Computed values

Hf6CoSe2 (P-62m)
functional: r²SCAN
unit-cell volume: 167.4 Å³
number of atoms in the cell: 9

PdAu5 (Cmmm, #65)
functional: HSE06
unit-cell volume: 205.2 Å³
number of atoms in the cell: 12

double perovskite Cs2NaYI6
functional: r²SCAN
unit-cell volume: 1845 Å³
number of atoms in the cell: 40

KNaNbOF5 (P4/nmm)
functional: r²SCAN
unit-cell volume: 295.5 Å³
number of formula units Z: 2

Al2CO (P-4m2, #115)
functional: PBEsol
unit-cell volume (4 atoms): 44.51 Å³

BaCdBiCl (P4/nmm, #129)
functional: SevenNet-l3i5 (machine-learned potential)
unit-cell volume (8 atoms): 255.5 Å³

CaCdSi (P63/mmc)
functional: PBEsol
unit-cell volume (6 atoms): 134.5 Å³
volume per atom: 22.42 Å³

RuAuF6 (R-3, #148)
functional: PBEsol
remark: not the ground state
unit-cell volume (hexagonal axes): 353.1 Å³
number of atoms in the cell: 24

Zn3AlPS3 (Amm2, #38)
functional: r²SCAN
unit-cell volume: 316.3 Å³
number of atoms in the cell: 16

Sr2IrSn8 (P4/mmm)
functional: r²SCAN
unit-cell volume: 289.6 Å³
number of formula units Z: 1

AlTaO4 (Cmc2_1, #36)
functional: PBEsol
unit-cell volume: 284.4 Å³
number of atoms in the cell: 24

Nb2NiSe6 (C2/m, #12)
functional: r²SCAN+rVV10
unit-cell volume: 391.9 Å³
number of atoms in the cell: 18
volume per atom: 21.77 Å³

BaPd2As2 (C2/m)
functional: PBE
unit-cell volume: 218.9 Å³
number of formula units Z: 2

Hg3Bi3Te5Se (Cm, #8)
functional: r²SCAN
remark: doubtful: the cells may differ in a second way, such as a distortion that only some of them made, so their differences needn't come from the stated change
unit-cell volume (24 atoms): 762.9 Å³

Y5Sn3 (P63/mcm)
functional: r²SCANh
unit-cell volume (Z = 2): 457.1 Å³
volume per atom: 28.57 Å³

Sc17SnSe18S18 (P1)
functional: r²SCAN
unit-cell volume (Z = 2): 2347 Å³